Simulation summary

## monoclinic Mg2Se3S (Pm)
r2SCAN results
unit-cell volume: 142.4 Å³
number of formula units Z: 1

## tetragonal Zn4SbSe2I (I-42m)
r²SCANh results
unit-cell volume (16 atoms): 423.2 Å³
volume per atom: 26.45 Å³

## orthorhombic MgZn2O3 (C2221)
rigid-ion Morse (force field) results
unit-cell volume: 283.4 Å³
number of atoms in the cell: 24
volume per atom: 11.81 Å³

## cubic BaSrTc2O6 (Fm-3m)
HSE06 results
unit-cell volume: 506.4 Å³
number of formula units Z: 4